1. Pd2Be3Si [No. 166]: r²SCAN net magnetic moment per f.u. 0.00 μ_B
2. ScMn2B2 [No. 139]: r²SCAN net magnetic moment per f.u. 0.00 μ_B
3. Mn2TaN4 [Fd-3m]: r²SCAN net magnetic moment per f.u. 4.00 μ_B
4. CaAuSn [No. 44]: r²SCAN net magnetic moment per f.u. 0.00 μ_B